Computed values

According to an optimally tuned hybrid (PBE-based, with a spin-orbit correction), spinel CdSc2Se4 has a calculated excess of the least direct gap over the band gap, by the optimally tuned hybrid of 0.00 eV. At the DFT-r2SCAN level, Zr2Fe2Ga (No. 127) shows a site moments (Zr) of -0.32 μB and a site moments (Fe) of 2.21 μB. At the HSE06+D3 level, rhombohedral indium monoselenide shows a lowest optical phonon at the zone centre (negative if imaginary) of 39.61 cm⁻¹. At the DFT-r2SCAN level, Mg2ZnF6 (No. 58) (for T = 300 K) shows a lattice thermal conductivity within one 100 nm grain (a) of 3.3 W/(m K), a lattice thermal conductivity within one 100 nm grain (b) of 6.2 W/(m K) and a lattice thermal conductivity within one 100 nm grain (c) of 5.3 W/(m K). At the DFT-HSE06 level, Se_Si in La4Si2O7Se3 (No. 141) shows a transition level above valence band (0/-2) of 1.24 eV, a transition level below conduction band (0/-2) of 2.09 eV, a transition level above valence band (-2/-4) of 1.99 eV and a transition level below conduction band (-2/-4) of 1.34 eV. According to r2SCAN, for the best-conducting or the mean polarisation, TaNb3S8 (No. 187) (remark: above a zero of ε1 at 1.00 eV that is too damped to count) has an energy of the lowest plasmon for the best-conducting or the mean polarisation of 21.67 eV. At the DFT-r2SCAN level, ScZr2NiAu2Al3 (No. 38) shows an interband ε2 (0.5 eV) of 56, an interband ε2 (0.75 eV) of 47, an interband ε2 (1 eV) of 40, an interband ε2 (1.25 eV) of 32, an interband ε2 (1.5 eV) of 26 and an interband ε2 (2 eV) of 22. At the r2SCAN+rVV10 level, amorphous Hf21.2Al9.1Y7.6O51.6N10.6 (remark: a learned potential made the glass) shows a density of 7.475 g/cm³, a Young's modulus of 143.929 GPa, a mean coordination of the cations of 5.726, a mean bond length of 2.104 Å and a formation energy of -3.271 eV/atom. At the DFT-r2SCAN level, Nb3Fe8Al (No. 156) shows a field gradient Vzz (Al) of 0.04 ×10²¹ V/m². According to DFT-r2SCAN, the H_i–H_i pair in α-aluminium oxide (No. 167) (remark: a lower state of H_i–H_i(+3) may be missing) has a transition level above valence band (+3/+2) of -0.43 eV. According to DFT-r2SCAN, Y10RhCd3 (No. 194) has a volume of 28.5 Å³/atom. According to DFT-r2SCAN, Mg4Pt7Si6 (No. 229) has a colour CIELAB (L*) of 78, a colour CIELAB (a*) of 1, a colour CIELAB (b*) of 0.00 and a colour CIELAB (C*) of 1.